Calculated properties

Within r2SCAN, the 4H-SiC(0001)–Ta2AlC interface is found to have an interface energy of 0.62 J/m².

the Si(110)–RhBi interface was studied in r2SCAN, where its interface energy equals -1.04 J/m².

the O-terminated diamond(111)–Sc3In interface was studied in r2SCAN, where its interface energy equals -6.77 J/m².

the CdS(000-1)–LaIr2 interface was studied in r2SCAN, where its interface energy equals -0.65 J/m².

Within r2SCAN, the AlP(110)–Au3Cu interface is found to have an interface energy of 0.57 J/m².

the c-BN(001)–Rh2Ge interface was studied in r2SCAN, where its interface energy equals 4.28 J/m².

the BeTe(110)–NiAs interface was studied in r2SCAN, where its interface energy equals 1.09 J/m².

Within r2SCAN, Sb on AlAs(001) is found to have an interface energy of 0.737 J/m².

Within r2SCAN, the AlGaSb2(001)–V2Ga5 interface is found to have an interface energy of 1.12 J/m².

Within r2SCAN, the Ge(111)–NbIr interface is found to have an interface energy of 0.60 J/m².

Within r2SCAN, the 4H-SiC(000-1)–Nb3Ga interface is found to have an interface energy of 1.38 J/m².

Within r2SCAN, the AlSb(001)–Be interface is found to have an interface energy of 1.61 J/m².

Within r2SCAN, the SiGe(110)–Hf5Ge3 interface is found to have an interface energy of 0.78 J/m².

Within r2SCAN, the Si(111)–Ru2Si interface, with segregated Hf is found to have an interface energy of -0.28 J/m².

Within r2SCAN, the GaN(0001)–V3Pd interface is found to have an interface energy of 0.46 J/m².

Within r2SCAN, the 4H-SiC(000-1)–Ti5Si3 interface is found to have an interface energy of 2.22 J/m².

HfSi2 on Si(001), with segregated As was studied in r2SCAN, where its interface energy equals 0.99 J/m².

Within r2SCAN, the 4H-SiC(000-1)–YIn3 interface is found to have an interface energy of 1.56 J/m².

Within r2SCAN, the Cd2SeTe(110)–TaSi2 interface is found to have an interface energy of 1.40 J/m².

Within r2SCAN, the Ge(111)–Gd5Si3 interface is found to have an interface energy of -0.65 J/m².

the GaP(110)–Pt interface was studied in r2SCAN, where its interface energy equals -0.85 J/m².

Within r2SCAN, the O-terminated diamond(100)–CoSi interface is found to have an interface energy of -0.70 J/m².

Cr3Si on CdZnTe2(110) was studied in r2SCAN, where its interface energy equals 2.23 J/m².

Within r2SCAN, Mo2C on GaP(110) is found to have an interface energy of 1.24 J/m².